Calculated properties

- Hf$_{2}$TiV$_{2}$Se$_{10}$ (P-3m1), neutral antisite Ti on the Hf sublattice, supercell of 45 atoms: r²SCAN+D3(BJ) N(E) within ~0.4 eV of E$_{F}$ 0.400 states/eV per atom, spin polarization near the Fermi level 58.27 %, total spin moment m$_{s}$ of the cell 6.648 μB, largest on-site spin moment 1.517 μB